PBE with spin-orbit coupling, by independent particles and with the shift to HSE06's gap, at long wavelengths gives IrTe6Br3 (space group R-3c) (gap: HSE06, wavelength: 589, thickness: 500) a static refractive index (independent-particle approximation with spin-orbit coupling) of 3.44 and a static birefringence Δn (IPA, with SOC) of 0.362.